## CuBO2 (I-4m2), temperature: 300, grain: 20, mass of: B, mass: 27.0
Boltzmann equation in r2SCAN+U, with B's mass set to 27 results
share of the lattice thermal conductivity that is tunnelling between modes at 300 K by the Boltzmann equation in r2SCAN+U, with one element's mass changed: 0.35 %
share of the heat-carrying phonons' scattering that is by four-phonon collisions at 300 K by the Boltzmann equation in r2SCAN+U, with one element's mass changed: 13.8 %
free path beyond which half of the heat is carried at 300 K by the Boltzmann equation in r2SCAN+U, with one element's mass changed: 51.8 nm
lattice thermal conductivity along a at 300 K by the Boltzmann equation in r2SCAN+U, with one element's mass changed: 94.09 W/(m K)
lattice thermal conductivity along b at 300 K by the Boltzmann equation in r2SCAN+U, with one element's mass changed: 94.09 W/(m K)
lattice thermal conductivity along c at 300 K by the Boltzmann equation in r2SCAN+U, with one element's mass changed: 53.20 W/(m K)